Calculated properties

AuTlI4 (C2/m), at 2 GPa; LDA; theoretical band gap 0.0 eV
Ce3NbO4S3 (Pbam); r2SCAN; electron density of states mass 1.3 m_e; effective density of conduction states at 300 K 3.9e+19 per cm³; distance to the next conduction band of its spin 0.00 eV; distance to the conduction bottom of the other spin 0.33 eV; hole mass 36 m_e; hole density of states mass 9.2 m_e
Cu3VTe3Se (R3m); r2SCAN+rVV10; density-of-states mass of the electrons 4.32 mₑ; density-of-states mass of the holes 0.44 mₑ; electrons' least distance to the next band, among the states near their edge 0.00 eV; electron mass in the lightest direction 2.03 mₑ; electron mass in the heaviest direction 2.10 mₑ; distance from the electrons' edge to the other spin's 0.00 eV
NiAu3 (I4/mmm); r2SCAN; states at the Fermi level 0.59 per eV per atom
ScZr4 (I4/m); r2SCAN; formation energy 0.1 eV/atom
barium hexafluorotitanate (R-3m), Ta_Ti; r2SCAN with HSE06 band edges (remark: further charges may be stable; Its formation energy is below zero at every Fermi level, so either the crystal takes up this defect in bulk, or a competing phase that would limit it isn't listed); transition level above valence band (+1/0) 5.16 eV; transition level below conduction band (+1/0) 1.55 eV
β-gallium oxide, Ti_Ga, site 4i at 0.34 0 0.19, in the growth that favours it most; r2SCAN with HSE06 band edges (remark: further charges may be stable); formation energy with Fermi level in mid gap -0.97 eV
Ag2GaScS4 (I-4); LDA; lowest optical phonon at the zone centre (negative if imaginary) 31.97 cm⁻¹